Zr6BBi2 [P-62m]
functional: DFT (r2SCAN)
reflectance at a wavelength of 450 nm: 42 %
reflectance at a wavelength of 550 nm: 49 %
reflectance at a wavelength of 633 nm: 52 %
reflectance at a wavelength of 650 nm: 52 %

Nb2CSe2 [#166]
functional: r2SCAN+rVV10
reflectance at a wavelength of 450 nm: 41 %
reflectance at a wavelength of 550 nm: 36 %
reflectance at a wavelength of 633 nm: 39 %
reflectance at a wavelength of 650 nm: 41 %